Calculated properties

Crystal; Space group; Functional; Result
Ba2Zn15Al2; R-3m; r2SCAN meta-GGA; "unit-cell volume (hexagonal axes) 999.8 Å³; number of formula units Z 3"
β-lithium antimonide; -; rMS-RPBEl; "unit-cell volume 286.7 Å³; number of formula units Z 4; volume per atom 17.92 Å³"